Calculated properties

We ran DFT (r2SCAN) on the Ir-Ni compound Ir2Ni (Pnma) and found that its cell volume is 157.1 Å³ and its number of atoms in the cell is 12.